SnRa₂O₄ (I4/mmm) / r2SCAN meta-GGA / cell volume V: 244.3 Å³ / number of formula units Z: 2
Sn2Ge (Fm-3m) / MS2 / unit cell volume: 320.2 Å³ / number of formula units Z: 4
VNbO₄ (Cmmm) / DFT (PBE) / unit cell volume (Z = 2): 133.8 Å³ / volume per atom: 11.15 Å³
C5H5NO3S (P21/c) / HSE06+D3(BJ) / cell volume: 580.4 Å³ / number of formula units Z: 4
TaPd5 (P2/m) / PET-MAD-S 1.6 (machine-learned potential) / cell volume: 91.55 Å³ / number of atoms in the cell: 6
Mg₅Li₃GeSb₃ (R3m) / r2SCAN meta-GGA / cell volume V (hexagonal axes): 848.5 Å³ / number of atoms in the cell: 36
Zn₂Pb₃S₃Te₂ (R3m) / HSE06 hybrid DFT / cell volume V (hexagonal axes, Z = 3): 801.9 Å³
Al₂CaLi₂Si₂ (R-3m) / r2SCAN meta-GGA / cell volume V (hexagonal axes, Z = 3): 378.0 Å³ / volume per atom: 18.00 Å³